When Nb3Mo5 (P4mm) is calculated with PBEsol, the volume of the unit cell is 128.6 Å³ and the number of atoms in the cell is 8.
We ran HSE06 on Cu$_2$TiIn$_3$O$_6$ (C2/m) (remark: doubtful) and found that its volume of the unit cell (Z = 4) is 684.9 Å³.
When V$_3$O$_7$ (C2/c) is calculated with r2SCAN+U, the volume of the unit cell (120 atoms) is 1469 Å³.
We ran vdW-DF-cx on Zn4Te3Se (P-43m) and found that its volume of the unit cell is 221.6 Å³ and its number of formula units Z is 1.
We ran r2SCAN on V$_6$O$_{13}$ (Fmmm) and found that its volume of the unit cell is 859.6 Å³ and its number of formula units Z is 4.
When Ti2Co3Al (R-3m) is calculated with HSE06, the volume of the unit cell (hexagonal axes) is 223.9 Å³, the number of atoms in the cell is 18 and the volume per atom is 12.44 Å³.
We ran rigid-ion Morse (force field) on CaZrO3 (I4/mcm) and found that its volume of the unit cell is 267.0 Å³ and its number of formula units Z is 4.
When Ta$_4$Ti$_2$ZrHfGe$_4$ (Amm2) is calculated with PET-OMat-S (machine-learned potential), the volume of the unit cell is 431.5 Å³ and the number of formula units Z is 2.
When Ti3Pt3Ge2Si (P3m1) is calculated with PBE, the volume of the unit cell is 158.7 Å³ and the number of atoms in the cell is 9.
We ran r2SCAN+D3(BJ) on HgCl (I4/mmm) and found that its volume of the unit cell is 217.9 Å³ and its number of atoms in the cell is 8.
When MnPr$_2$BaS$_5$ (I4/mcm) is calculated with r2SCAN, the volume of the unit cell is 875.2 Å³ and the number of formula units Z is 4.
We ran r2SCAN+rVV10 on Pb$_5$SnSe$_6$ (P$\bar{3}$1m) and found that its volume of the unit cell is 347.5 Å³ and its number of atoms in the cell is 12.